According to r2SCAN+rVV10, carbon ditelluride (CTe2) in I-42d has a volume of the unit cell of 294.8 Å³ and a number of formula units Z of 4.
At the r2SCAN level, rocksalt calcium sulfide in Fm-3m shows a unit cell volume (8 atoms) of 184.8 Å³ and a volume per atom of 23.10 Å³.
At the r2SCAN level, RbKGeF6 in F-43m shows a unit cell volume (36 atoms) of 583.6 Å³.
According to HISS+SOC, Au4Sn in I4/m has a unit cell volume of 182.3 Å³ and a number of formula units Z of 2.
At the r2SCAN level, K2TeIBr3 in Fmm2 shows a volume of the conventional unit cell of 1069 Å³ and a number of formula units Z of 4.
According to r2SCAN, Hf2NiPdGe2 in P-4m2 has a unit cell volume of 106.1 Å³ and a number of atoms in the cell of 6.
According to r2SCAN, Y6Rh5Cu in Cmmm has a unit-cell volume (Z = 2) of 482.2 Å³.
According to PET-OMAD-S (machine-learned potential), Ti3VC2Sb2 in P3m1 has a unit-cell volume (Z = 1) of 113.2 Å³.
At the MACE-MPA-0 (machine-learned potential) level, MgZn4CdS6 in C2 shows a volume of the unit cell (Z = 2) of 517.6 Å³ and a volume per atom of 21.56 Å³.
According to PBEsol, K2BaGaTaN4 in Pnna has a volume of the conventional unit cell of 673.9 Å³ and a number of formula units Z of 4.
At the HSEsol level, LaAu in Pnma shows a unit cell volume of 215.3 Å³ and a number of atoms in the cell of 8.
According to PBEsol, CsCl-type DyAl has a unit cell volume (2 atoms) of 44.96 Å³.
At the optB88-vdW level, WP4 in C2/c shows a unit cell volume of 336.8 Å³ and a number of atoms in the cell of 20.
According to r2SCAN+rVV10, CsAgCd2I6 in P21 has a unit cell volume of 815.8 Å³, a number of formula units Z of 2 and a volume per atom of 40.79 Å³.
According to PET-OMat-S (machine-learned potential), WTiC2 in P31m has a unit cell volume of 135.7 Å³ and a number of atoms in the cell of 12.
According to r2SCAN+rVV10, Ti2GeC MAX phase in P63/mmc has a cell volume V of 105.6 Å³ and a number of atoms in the cell of 8.
According to LDA, MgHg3Se2Te2 in Cmm2 has a volume of the unit cell of 479.6 Å³ and a number of formula units Z of 2.
According to PBEsol, CoPt2Ni9 in P-3m1 has a unit cell volume (12 atoms) of 135.4 Å³ and a volume per atom of 11.28 Å³.
According to TM, Na2AgAuSe2 in P-6m2 has a cell volume of 129.5 Å³, a number of atoms in the cell of 6 and a volume per atom of 21.58 Å³.
According to r2SCAN, LuOsB2 in Pnma has a unit cell volume (Z = 4) of 190.4 Å³.
At the vdW-DF-cx level, L12 ScIn3 shows a unit cell volume of 89.93 Å³, a number of atoms in the cell of 4 and a volume per atom of 22.48 Å³.
According to MEAM (force field), L12 Pd3Fe has a unit cell volume of 56.92 Å³ and a number of formula units Z of 1.
According to MACE-MPA-0 (machine-learned potential), LaYMn2Co2Sb4 in C222 (remark: doubtful: it relaxed to a cell whose proportions differ from the given one's by over 8%) has a volume of the unit cell of 420.5 Å³ and a number of formula units Z of 2.
At the r2SCAN level, tritin tetroxide (Sn3O4) in P42/mbc shows a unit cell volume of 469.6 Å³, a number of atoms in the cell of 28 and a volume per atom of 16.77 Å³.
At the PBE level, LiNbO3-type lithium tantalate shows a volume of the unit cell (hexagonal axes, 30 atoms) of 326.4 Å³.
According to r2SCAN+U, nickel trifluoride (NiF3) in P2/m has a volume of the conventional unit cell (Z = 3) of 163.8 Å³.
At the LDA level, Sn2TeSe6 in C2/m shows a cell volume V of 458.2 Å³, a number of formula units Z of 2 and a volume per atom of 25.45 Å³.
At the PBEsol level, Ni3B in I-4 shows a unit-cell volume of 287.9 Å³ and a number of formula units Z of 8.
At the r2SCAN level, SrCo2GeN in Cmcm shows a unit cell volume of 286.2 Å³, a number of formula units Z of 4 and a volume per atom of 14.31 Å³.
According to HSE06+D3(BJ), ZrClBr2 in Ama2 has a unit cell volume of 450.1 Å³, a number of atoms in the cell of 16 and a volume per atom of 28.13 Å³.
At the r2SCAN+rVV10 level, MnZrN in P4/nmm shows a cell volume V of 76.74 Å³ and a number of atoms in the cell of 6.
According to PBEsol, ordered SnGe0.5Si0.5O3 in R3 has a conventional cell volume (hexagonal axes) of 424.1 Å³ and a number of atoms in the cell of 30.